Simulation summary

* NbSeBr (No. 160): DFT-HSE06 magnitude of the largest Nb magnetic moment within atomic spheres 0.49 μ_B
* BiI3-type FeCl3: r2SCAN+U+rVV10 modulus of elasticity in shear 12 GPa, elastic modulus (E) 30 GPa
* C13H4BF10NO2S (P-1): r2SCAN+rVV10 carbon 2p occupation number per atom 2.5, band center ε_2p − E_VBM of occupied C states -5.38 eV, hydrogen 1s occupation number per atom 0.6, band center ε_1s − E_VBM of occupied H states -5.70 eV, boron 2p occupation number per atom 1.6, band center ε_2p − E_VBM of occupied B states -4.61 eV
* CuMg(SeO4)2(001) surface (No. 14), O termination above O, Se, O and O: DFT-r2SCAN vertical relaxation of surface oxygen (negative towards the centre of the slab) 0.00 Å
* La2Ni4Ge3As (No. 99): DFT-r2SCAN lanthanum 5d occupation number per atom 2.3, centroid of the occupied La 5d PDOS (E_F = 0) -2.75 eV, lanthanum 4f occupation number per atom 0.2, centroid of the occupied La 4f PDOS (E_F = 0) -2.04 eV, nickel 3d occupation number per atom 8.9, centroid of the occupied Ni 3d PDOS (E_F = 0) -1.91 eV
* C12H11Br2NO2 (No. 2): r2SCAN+rVV10 electron effective mass at 19° from the a axis 11 mₑ, electron effective mass in a direction tilted 8 degrees from the c axis 14 mₑ, m_e* at 19° from the (010) plane normal 21 mₑ
* Cl (No. 61), under 4 GPa pressure: DFT (LDA) directionally averaged hole effective mass (harmonic mean) 1.041 mₑ
* MgCoRuGe (No. 216): DFT-r2SCAN cell volume per atom 13.1 Å³ per atom
* Hf2TiInC (P4/mmm): DFT-PBEsol second-order elastic constant C33 285.9 GPa, second-order elastic constant C44 82.73 GPa, unscreened plasma energy averaged over polarisation directions 3.158 eV, Drude ħω_p (ab-plane component) 3.358 eV, ω_p ∥ c 2.716 eV, bulk resistivity × MFP, directional mean 15.84 10⁻¹⁶ Ω m²
* ScNi6Ge6 (No. 71): DFT-r2SCAN interband imaginary permittivity ε″ at 3 eV 13, interband imaginary permittivity ε″ at 5 eV 13
* La2Ni (No. 189): DFT-r2SCAN nearest-neighbour La–Ni distance 2.67 Å
* α-NaMnO2 (C2/m): r2SCAN+U root-mean-square displacement of Na along one axis at 298 K 0.091 Å, root-mean-square displacement of Mn along one axis at 298 K 0.068 Å, root-mean-square displacement of O along one axis at 298 K 0.078 Å
* ordered GaAs0.875P0.125 (No. 216), vacancy on the As sublattice (V_{As}), Wyckoff position 4a at (0, 0, 0), chemical potentials most favourable to the defect: r2SCAN with HSE06 band edges (remark: further charges may be stable) formation energy E_f of the defect with charge +3 for a Fermi level at the top of the valence band 2.03 eV, formation energy E_f of the defect with charge +2 for a Fermi level at the top of the valence band 2.08 eV, formation energy E_f of the defect with charge +1 for a Fermi level at the top of the valence band 1.91 eV, formation energy E_f of the defect with charge 0 for a Fermi level at the top of the valence band 3.40 eV
* LaInPO(01-15) surface (No. 166), O termination above In, from the bulk band edges: DFT-HSE06 surface electron affinity (EA) 1.90 eV
* trigonal K3ErV2O8, p-type carriers: DFT-HSE06 (PF/τ)_max (300 K) 25 ×10¹⁰ W/(m K² s), (PF/τ)_max (600 K) 33 ×10¹⁰ W/(m K² s), (PF/τ)_max (900 K) 35 ×10¹⁰ W/(m K² s)
* WMn2P12 (No. 15): DFT-r2SCAN B_0 155 GPa